r2SCAN predicts that MoPt₂Ag [#123] has a reflectivity (450 nm) of 62 %, a reflectivity (550 nm) of 60 %, a reflectivity (633 nm) of 60 % and a reflectivity (650 nm) of 61 %.
r2SCAN gives Fe₃CuAl₄ [#123] a reflectivity (450 nm) of 46 %, a reflectivity (550 nm) of 52 %, a reflectivity (633 nm) of 54 % and a reflectivity (650 nm) of 55 %.
r2SCAN gives Hf₂ZrIn [#139] a reflectivity (450 nm) of 51 %, a reflectivity (550 nm) of 57 %, a reflectivity (633 nm) of 53 % and a reflectivity (650 nm) of 52 %.
r2SCAN predicts that Y2ScCu3 [P4/mmm] has a reflectivity (450 nm) of 33 %, a reflectivity (550 nm) of 40 %, a reflectivity (633 nm) of 48 % and a reflectivity (650 nm) of 52 %.
r2SCAN gives Ni₂PdZn₈ [#65] a reflectivity (450 nm) of 50 %, a reflectivity (550 nm) of 52 %, a reflectivity (633 nm) of 66 % and a reflectivity (650 nm) of 68 %.
r2SCAN+rVV10 gives Sr9Sb3N2 [P-3m1] a reflectivity (450 nm) of 32 %, a reflectivity (550 nm) of 23 %, a reflectivity (633 nm) of 16 % and a reflectivity (650 nm) of 15 %.
r2SCAN predicts that Y₂Pt₄GaAl [#164] has a reflectivity (450 nm) of 45 %, a reflectivity (550 nm) of 48 %, a reflectivity (633 nm) of 56 % and a reflectivity (650 nm) of 58 %.
r2SCAN gives SrSc₄Zn₅ [#123] a reflectivity (450 nm) of 49 %, a reflectivity (550 nm) of 49 %, a reflectivity (633 nm) of 51 % and a reflectivity (650 nm) of 51 %.
r2SCAN gives Sr₂Ir₃PtSb₄ [#115] a reflectivity (450 nm) of 40 %, a reflectivity (550 nm) of 43 %, a reflectivity (633 nm) of 51 % and a reflectivity (650 nm) of 53 %.
r2SCAN gives HfNi₆Sn [#123] a reflectivity (450 nm) of 47 %, a reflectivity (550 nm) of 62 %, a reflectivity (633 nm) of 69 % and a reflectivity (650 nm) of 69 %.
r2SCAN gives ZrIr₄Zn₂Ga [#123] a reflectivity (450 nm) of 53 %, a reflectivity (550 nm) of 49 %, a reflectivity (633 nm) of 45 % and a reflectivity (650 nm) of 45 %.
r2SCAN gives Sr₂Zn₄Sn₃Ge [#115] a reflectivity (450 nm) of 56 %, a reflectivity (550 nm) of 57 %, a reflectivity (633 nm) of 51 % and a reflectivity (650 nm) of 50 %.
r2SCAN predicts that Rh₉Ir₂Cu [#123] has a reflectivity (450 nm) of 75 %, a reflectivity (550 nm) of 80 %, a reflectivity (633 nm) of 81 % and a reflectivity (650 nm) of 81 %.
r2SCAN gives Ta₄W₅ [#164] a reflectivity (450 nm) of 52 %, a reflectivity (550 nm) of 54 %, a reflectivity (633 nm) of 56 % and a reflectivity (650 nm) of 56 %.
r2SCAN predicts that Mg5PdAu4 [P4/mmm] has a reflectivity (450 nm) of 80 %, a reflectivity (550 nm) of 85 %, a reflectivity (633 nm) of 86 % and a reflectivity (650 nm) of 86 %.
r2SCAN predicts that Cu₈ZnAl₄ [#25] has a reflectivity (450 nm) of 64 %, a reflectivity (550 nm) of 66 %, a reflectivity (633 nm) of 70 % and a reflectivity (650 nm) of 69 %.